DFT results

Ca2Ta2O7 [Fd-3m], +1.6% uniaxial strain along [111], other dimensions held / GGA-PBEsol / m_e* 0.70 m0
InAlPSb [Cc] / LDA / m_e* 0.07 m0
Tl3PmSm2S6 [C2/m] / r²SCAN+rVV10 / m_e* 0.87 m0
RbLiTb2S4 [Cmcm] / r²SCAN / m_e* 0.57 m0
Pu2H2Br3Cl [P3m1] / r²SCAN+rVV10 / m_e* 22.00 m0
BaAl2Ti2O8 [P-3] / r²SCAN / m_e* 10.00 m0
La2ScGaO6 [C2/m] / GGA-PBEsol / m_e* 1.05 m0
CsRbSiTe2S [C2/m] / r²SCAN+rVV10 / m_e* 1.10 m0
cubic BaCl2 [Fm-3m] / r²SCAN+rVV10 / m_e* 1.00 m0
In4Ga2Se5S [P3m1] / MS-B86bl / m_e* 0.15 m0
LaIrF6 [Fm-3m] / r²SCAN / m_e* 1.90 m0
Sr2As2O7 [C2/m] / r²SCAN / m_e* 0.51 m0
Ce2HfO6 [P-3m1], -3% [0001] uniaxial strain / LAK (remark: doubtful) / m_e* 4.52 m0
KP [P212121] / r²SCAN+rVV10 / m_e* 0.63 m0
Ag2BiSbO4 [C2] / GGA-PBEsol / m_e* 0.75 m0
Ag2CO3 [C2/c] / r²SCAN / m_e* 0.53 m0